Computed values

At the r2SCAN+rVV10 level, BaLa2Se4 (space group Cmcm) shows a mean atoms-in-molecules (AIM) charge on Ba of 1.47 e, a mean atoms-in-molecules (AIM) charge on La of 1.85 e and a mean atoms-in-molecules (AIM) charge on Se of -1.29 e.